First-principles data

Within r2SCAN meta-GGA, La4CuGa3 (P4/mmm) is found to have a V/N of 26.2 Å³/atom.
Within r2SCAN meta-GGA, Ca$_{2}$CdTeO$_{6}$ (R3) is found to have a V/N of 13.2 Å³/atom.